DFT results

Formula	Symmetry	Theory	Result
K3BrF2	Immm	r2SCAN+rVV10	cell volume V 295.0 Å³; number of formula units Z 2; volume per atom 24.58 Å³
yttrium gallium hydride (YGaH6)	R-3m	PET-OMat-S (machine-learned potential)	cell volume V (hexagonal axes) 202.2 Å³; number of formula units Z 3